1. Li₂InCrO₄ in I4̄m2, No. 119: r2SCAN+U density of states effective mass for electrons 2.9 m_e, effective DOS Nc (T = 300 K) 1.2e+20 cm⁻³, energy separation to the next conduction band of the same spin 0.52 eV, effective mass of holes 4.2 m_e, hole density-of-states effective mass 9.5 m_e, effective density of states in the valence band at 300 K 7.4e+20 cm⁻³
2. ZnInGaSeS3 in P1: DFT (r2SCAN) density of states effective mass for electrons 0.22 m_e, effective DOS Nc (T = 300 K) 2.6e+18 cm⁻³, gap to the next-higher conduction band 1.35 eV, effective mass of holes 1.0 m_e, hole density-of-states effective mass 2.1 m_e, effective density of states in the valence band at 300 K 7.4e+19 cm⁻³